Simulation summary

r²SCAN+U+rVV10 gives K3FeCl5 (I422) an average partial charge on potassium by Bader partitioning of 0.87 e, an average partial charge on iron by Bader partitioning of 1.30 e and an average partial charge on chlorine by Bader partitioning of -0.78 e.
r²SCAN gives Hg$_{4}$BaK (Imm2, No. 44) an average partial charge on potassium by Bader partitioning of 0.74 e, an average partial charge on barium by Bader partitioning of 1.29 e and an average partial charge on mercury by Bader partitioning of -0.51 e.
r²SCAN predicts that Pt$_{6}$PdFe$_{3}$ (P2$_{1}$/m, No. 11) has an average partial charge on iron by Bader partitioning of 0.87 e, an average partial charge on palladium by Bader partitioning of 0.09 e and an average partial charge on platinum by Bader partitioning of -0.45 e.
r²SCAN predicts that AuLaSi (P6$_{3}$/mmc, No. 194) has an average partial charge on lanthanum by Bader partitioning of 1.66 e, an average partial charge on gold by Bader partitioning of -1.28 e and an average partial charge on silicon by Bader partitioning of -0.38 e.
r²SCAN predicts that Ga$_{9}$K$_{2}$Fr (I$\bar{4}$m2, No. 119) has an average partial charge on francium by Bader partitioning of 0.62 e, an average partial charge on potassium by Bader partitioning of 0.78 e and an average partial charge on gallium by Bader partitioning of -0.24 e.
r²SCAN predicts that Pt$_{4}$Ni$_{7}$Nb (P$\bar{1}$, No. 2) has an average partial charge on niobium by Bader partitioning of 1.47 e, an average partial charge on nickel by Bader partitioning of 0.14 e and an average partial charge on platinum by Bader partitioning of -0.62 e.
r²SCAN+rVV10 predicts that PbRb$_{2}$SbH (P2$_{1}$/m, No. 11) has an average partial charge on rubidium by Bader partitioning of 0.77 e, an average partial charge on lead by Bader partitioning of 0.12 e, an average partial charge on antimony by Bader partitioning of -0.88 e and an average partial charge on hydrogen by Bader partitioning of -0.78 e.
r²SCAN predicts that RhMn$_{3}$ (Immm, No. 71) has an average partial charge on manganese by Bader partitioning of 0.40 e and an average partial charge on rhodium by Bader partitioning of -1.21 e.
r²SCAN gives NaH$_{2}$PO$_{4}$·H$_{2}$O (Pna2$_{1}$, No. 33) an average partial charge on sodium by Bader partitioning of 0.91 e, an average partial charge on hydrogen by Bader partitioning of 0.64 e, an average partial charge on phosphorus by Bader partitioning of 3.87 e and an average partial charge on oxygen by Bader partitioning of -1.47 e.
r²SCAN gives Ga$_{2}$MgBa$_{5}$ (I4/mcm, No. 140) an average partial charge on barium by Bader partitioning of 0.93 e, an average partial charge on magnesium by Bader partitioning of -1.71 e and an average partial charge on gallium by Bader partitioning of -1.48 e.
r²SCAN predicts that NbFe9Al2 (P4/mmm) has an average partial charge on niobium by Bader partitioning of 0.87 e, an average partial charge on iron by Bader partitioning of -0.43 e and an average partial charge on aluminum by Bader partitioning of 1.48 e.
r²SCAN+rVV10 predicts that DyAg(C2O4)(SO4)·H2O (No. 12) has an average partial charge on silver by Bader partitioning of 0.71 e, an average partial charge on dysprosium by Bader partitioning of 2.34 e, an average partial charge on hydrogen by Bader partitioning of 0.65 e, an average partial charge on carbon by Bader partitioning of 1.76 e, an average partial charge on sulfur by Bader partitioning of 4.11 e and an average partial charge on oxygen by Bader partitioning of -1.33 e.
r²SCAN predicts that Ag$_{2}$Se$_{2}$O$_{7}$ (P$\bar{1}$, No. 2) has an average partial charge on silver by Bader partitioning of 0.80 e, an average partial charge on selenium by Bader partitioning of 2.86 e and an average partial charge on oxygen by Bader partitioning of -1.05 e.
r²SCAN gives InAgMg$_{3}$ (Pm$\bar{3}$m, No. 221) an average partial charge on magnesium by Bader partitioning of 1.42 e, an average partial charge on silver by Bader partitioning of -2.26 e and an average partial charge on indium by Bader partitioning of -2.00 e.
r²SCAN gives CaLa2Sn9 (P4/mmm) an average partial charge on calcium by Bader partitioning of 1.33 e, an average partial charge on lanthanum by Bader partitioning of 1.34 e and an average partial charge on tin by Bader partitioning of -0.45 e.
r²SCAN+rVV10 gives C5H8BrCuF2NO2 (P21/m) an average partial charge on nitrogen by Bader partitioning of -1.32 e, an average partial charge on hydrogen by Bader partitioning of 0.39 e, an average partial charge on copper by Bader partitioning of 1.31 e, an average partial charge on carbon by Bader partitioning of 0.20 e, an average partial charge on oxygen by Bader partitioning of -1.25 e and an average partial charge on bromine by Bader partitioning of -0.03 e.